First-principles data

CoAl2 in P-3m1 by PBE → unit cell volume 41.07 Å³, number of atoms in the cell 3
Ni2GaAl2 in P-3m1 by r2SCAN → unit cell volume 67.75 Å³, number of atoms in the cell 5
MnPaSi<sub>2</sub> in P2<sub>1</sub>/m by r2SCAN → cell volume (Z = 2) 131.0 Å³
RuNbBa<sub>2</sub>O<sub>6</sub> in Fm-3m by PBE → unit cell volume 540.4 Å³, number of formula units Z 4, volume per atom 13.51 Å³
B<sub>2</sub>NAs in P3m1 by GFN1-xTB (tight binding) → unit cell volume 39.05 Å³, number of atoms in the cell 4
GaIn<sub>2</sub>P<sub>3</sub> in Imm2 by LDA → unit cell volume (12 atoms) 275.6 Å³
rutile GeO2 in P42/mnm by r2SCAN → conventional cell volume (Z = 2) 56.08 Å³
CuIr<sub>2</sub>Ti<sub>3</sub> in P-3m1 by r2SCAN → cell volume V (6 atoms) 88.23 Å³, volume per atom 14.70 Å³
AlIn<sub>2</sub>Sc<sub>2</sub>N<sub>5</sub> in Cm by PET-OMat-S+D3(BJ) (machine-learned potential) → unit cell volume 224.7 Å³, number of formula units Z 2
Fe<sub>4</sub>Ba<sub>4</sub>O<sub>11</sub> in Cmmm by r2SCAN+U → cell volume (Z = 2) 506.2 Å³
BaAuAl2Ge in I4mm by PBEsol → volume of the conventional unit cell 218.0 Å³, number of atoms in the cell 10, volume per atom 21.80 Å³
Ir<sub>2</sub>NdB<sub>2</sub> in Fddd by r2SCAN → unit cell volume 600.8 Å³, number of atoms in the cell 40
sodium bisulfide in I4/m by r2SCAN → unit cell volume (Z = 8) 417.5 Å³
Cu<sub>2</sub>AuLa in Amm2 by SevenNet-l3i5 (machine-learned potential) → volume of the conventional unit cell (Z = 4) 310.3 Å³
Ga<sub>4</sub>PAs<sub>3</sub> in P-4m2 by AM05 → unit cell volume (8 atoms) 176.6 Å³
rock-salt LaP in Fm-3m by PET-OMAD-S (machine-learned potential) → volume of the unit cell 215.4 Å³, number of atoms in the cell 8
CaBaF<sub>2</sub> in C2/m by SG4 → unit cell volume 206.2 Å³, number of formula units Z 2, volume per atom 25.78 Å³
SnGe<sub>3</sub>C<sub>4</sub> in Pm by r2SCAN → unit-cell volume 107.1 Å³, number of formula units Z 1
AgNaCs<sub>2</sub>F<sub>6</sub> in Fm-3m by SevenNet-0 (machine-learned potential) → unit cell volume (Z = 4) 741.9 Å³, volume per atom 18.55 Å³
Rb2Nb40Sb11Se4I2 in Imm2 by r2SCAN+rVV10 → cell volume 2476 Å³, number of formula units Z 2
SC16 aluminium arsenide by GFN1-xTB (tight binding) → unit cell volume (16 atoms) 310.3 Å³, volume per atom 19.39 Å³
MnSr<sub>2</sub>Cl<sub>6</sub> in P2<sub>1</sub>/c by r2SCAN+U → unit cell volume 465.5 Å³, number of atoms in the cell 18
K4Nb2S11 in Pca21 by HSE06 → volume of the conventional unit cell 1851 Å³, number of formula units Z 4
Cu<sub>2</sub>CsI<sub>3</sub> in Cmcm by LDA → volume of the conventional unit cell 748.8 Å³, number of atoms in the cell 24